First-principles data

Q: What does r2SCAN+rVV10 give for CuSc<sub>2</sub>Te<sub>2</sub>F<sub>4</sub> (P4/mmm)?
A: The magnetic moment per atom is 0.00 μB/atom.

Task: estimate the r2SCAN+rVV10 result for Mn<sub>2</sub>GaBi<sub>3</sub> (P-4m2).
Answer: magnetic moment per atom 1.22 μB/atom

Q: What does r²SCAN give for UMoC<sub>2</sub> (Pnma)?
A: The magnetic moment per atom is 0.00 μB/atom.

Q: What does r2SCAN+rVV10 give for Co<sub>3</sub>In<sub>2</sub>P<sub>4</sub> (P2<sub>1</sub>/m) (remark: the magnetic order is undecided)?
A: The magnetic moment per atom is 0.04 μB/atom.

Task: estimate the r²SCAN result for Tl2Ti2O7 (P212121).
Answer: magnetic moment per atom 0.00 μB/atom

Task: estimate the GGA-PBEsol result for Ni<sub>9</sub>Cu<sub>3</sub>Ge<sub>10</sub>Si<sub>2</sub> (Pm).
Answer: magnetic moment per atom 0.00 μB/atom

Task: estimate the HSE06+D3 result for RbMgAs (P4/nmm).
Answer: magnetic moment per atom 0.00 μB/atom

Task: estimate the r²SCAN result for Mo<sub>5</sub>CrGa<sub>2</sub> (P-4m2).
Answer: magnetic moment per atom 0.10 μB/atom

Q: What does revTPSS give for TaPt<sub>2</sub> (Cmcm)?
A: The magnetic moment per atom is 0.00 μB/atom.

Q: What does r2SCAN+U give for NiInPuO<sub>6</sub> (P-31c)?
A: The magnetic moment per atom is 0.00 μB/atom.

Task: estimate the r²SCAN result for YWB<sub>4</sub> (Pbam).
Answer: magnetic moment per atom 0.00 μB/atom

Task: estimate the r2SCAN+rVV10 result for Ni<sub>3</sub>GaTe<sub>2</sub> (P6<sub>3</sub>/mmc).
Answer: magnetic moment per atom 0.00 μB/atom